Within r2SCAN+U, MgTiMo2O6 (space group Imm2) is found to have a volume of the unit cell (20 atoms) of 233.4 Å³ and a volume per atom of 11.67 Å³.
Within SG4, InGa5BSb7 (space group R3m) is found to have a volume of the unit cell (hexagonal axes, Z = 3) of 1162 Å³.
Within DFT (PBEsol), HfTaC2 (space group R-3m) is found to have a volume of the unit cell (hexagonal axes) of 138.2 Å³ and a number of atoms in the cell of 12.
ordered PbZr0.5Ti0.5O3 (space group P4mm) was studied in MACE-MPA-0 (machine-learned potential), where its volume of the unit cell (10 atoms) equals 146.8 Å³.
Within DFT (r2SCAN), Ti3Mo3Sb2 (space group R32) is found to have a volume of the unit cell (hexagonal axes) of 399.9 Å³, a number of atoms in the cell of 24 and a volume per atom of 16.66 Å³.
SnPbGe2 (space group Pmm2) was studied in DFT (PBEsol), where its volume of the unit cell (Z = 1) equals 95.53 Å³.
PdNiSi2 (space group Pmn21) was studied in SevenNet-l3i5 (machine-learned potential), where its volume of the unit cell (8 atoms) equals 109.3 Å³ and its volume per atom equals 13.66 Å³.
Within MACE-MPA-0 (machine-learned potential), KLiTa2O6 (space group R32) is found to have a volume of the unit cell (hexagonal axes) of 372.1 Å³ and a number of formula units Z of 3.
CsRb2Ir3S6 (space group Cm) was studied in DFT (r2SCAN), where its volume of the unit cell (24 atoms) equals 520.7 Å³ and its volume per atom equals 21.70 Å³.
Within SevenNet-l3i5 (machine-learned potential), Lu3RhNi2 (space group P4/mmm) is found to have a volume of the unit cell of 110.4 Å³ and a number of atoms in the cell of 6.
Within r2SCAN+rVV10, AgZnAuSiS4 (space group I-4) is found to have a volume of the unit cell (Z = 2) of 324.3 Å³.
Within DFT (r2SCAN), La3Pd4Sn6 (space group Pnma) is found to have a volume of the unit cell (52 atoms) of 1248 Å³.
Within DFT-LDA, zinc-blende boron phosphide (space group F-43m) is found to have a volume of the unit cell (8 atoms) of 90.58 Å³.
Within PET-OMat-S (machine-learned potential), ZrCr2AlC2 (space group P63/mmc) is found to have a volume of the unit cell (Z = 2) of 145.5 Å³ and a volume per atom of 12.13 Å³.
Within r2SCAN+rVV10, Sr3Ru(CN)4 (space group Cm) is found to have a volume of the unit cell (24 atoms) of 402.2 Å³.
Within EAM (force field), auricupride (AuCu3) is found to have a volume of the unit cell of 52.74 Å³, a number of atoms in the cell of 4 and a volume per atom of 13.18 Å³.
Within r2SCAN+rVV10, 2H-WSSe is found to have a volume of the unit cell (6 atoms) of 116.2 Å³.
Within DFT (r2SCAN), TaRh7 (space group Fm-3m) is found to have a volume of the unit cell (32 atoms) of 450.9 Å³.
TaMoCoPt (space group Pmmm) was studied in DFT (r2SCAN), where its volume of the unit cell (4 atoms) equals 57.96 Å³.
Within DFT (r2SCAN), BaMoO3 (space group P63/mmc) is found to have a volume of the unit cell (Z = 4) of 278.0 Å³.
NdFeTe3 (space group P-1) was studied in r2SCAN+rVV10, where its volume of the unit cell (40 atoms) equals 1111 Å³.
Cd4Mg2Se3STe2 (space group C2) was studied in DFT (PBEsol), where its volume of the unit cell equals 692.9 Å³, its number of formula units Z equals 2 and its volume per atom equals 28.87 Å³.
Al3GaAs4 (space group P-43m) was studied in DFT (PBE), where its volume of the unit cell (8 atoms) equals 188.9 Å³.
Within optB86b-vdW, Na2WO4 (space group Fd-3m) is found to have a volume of the unit cell of 761.6 Å³ and a number of atoms in the cell of 56.